Calculated properties

[r2SCAN+rVV10] HgZn2Te3 (Cc): heat capacity Cv at 50 K = 72.0 J/(mol K), heat capacity Cv at 100 K = 117.0 J/(mol K), heat capacity Cv at 200 K = 139.8 J/(mol K), heat capacity Cv at 298 K = 145.2 J/(mol K), heat capacity Cv at 600 K = 148.8 J/(mol K), heat capacity Cv at 1000 K = 149.4 J/(mol K)
[r2SCAN meta-GGA] Zr2Ni9Sb (P4/mmm): convex hull distance ΔE_hull = 52 meV per atom, cohesive energy = 4.95 eV/atom, N(EF) = 0.36 per eV per atom, γ_bare = 10.2 mJ/(mol K²), density = 9.04 g/cc, formation energy with SOC = -0.304 eV/atom
[PBEsol+DMFT] Al5PtCo2 (I4/mmm): linear specific heat coefficient γ = 12.040 mJ/(mol K²)
[r2SCAN meta-GGA] BiZrGe2O8 (I-4m2): convex hull distance ΔE_hull = 93 meV per atom, cohesive energy = 5.26 eV/atom, N(EF) = 0.19 per eV per atom, γ_bare = 5.5 mJ/(mol K²), density = 6.36 g/cc, formation energy with SOC = -2.010 eV/atom
[r2SCAN meta-GGA] TaNb2Ru (P4/mmm): convex hull distance ΔE_hull = 58 meV per atom, cohesive energy = 7.00 eV/atom, N(EF) = 0.46 per eV per atom, γ_bare = 4.32 mJ/(mol K²), density = 11.61 g/cc, formation energy with SOC = -0.224 eV/atom
[PBEsol+DMFT] MgRh2Zn2(100) surface (P4/mbm), 3.4 Å film: linear specific heat coefficient γ = 4.795 mJ/(mol K²)
[PBEsol+DMFT] Fe3GaAl2 (P4/mmm), -1.2% biaxial strain in the (001) plane: linear specific heat coefficient γ = 34.656 mJ/(mol K²)
[r2SCAN meta-GGA] LiBa4Sb3O12 (Im-3m): entropy of lattice vibrations at 50 K = 38 J/(mol K), entropy of lattice vibrations at 100 K = 136 J/(mol K), entropy of lattice vibrations at 200 K = 328 J/(mol K), entropy of lattice vibrations at 298 K = 478 J/(mol K), entropy of lattice vibrations at 600 K = 788 J/(mol K), entropy of lattice vibrations at 1000 K = 1034 J/(mol K)
[r2SCAN meta-GGA] Y3FeB7 (Cmcm): convex hull distance ΔE_hull = 0.0 meV per atom, cohesive energy = 6.09 eV/atom, N(EF) = 0.18 per eV per atom, γ_bare = 4.6 mJ/(mol K²), density = 5.30 g/cc
[r2SCAN meta-GGA] Mn5FeCo4 (P4/mmm): convex hull distance ΔE_hull = 166 meV per atom, cohesive energy = 4.03 eV/atom, N(EF) = 0.65 per eV per atom, γ_bare = 15.4 mJ/(mol K²), density = 7.92 g/cc
[r2SCAN meta-GGA] Fe5As4 (I4/m): convex hull distance ΔE_hull = 6 meV per atom, cohesive energy = 3.96 eV/atom, N(EF) = 0.38 per eV per atom, γ_bare = 8.01 mJ/(mol K²), density = 7.29 g/cc
[PBEsol+DMFT] RuBi2O6 (C2/m), +1.6% biaxial strain in the (100) plane: linear specific heat coefficient γ = 6.795 mJ/(mol K²)